Calculations on BaPbFeBiO6 (F-43m) with PBE (remark: another spin order may be lower) yield a magnetic moment of 3.00 μB/formula unit.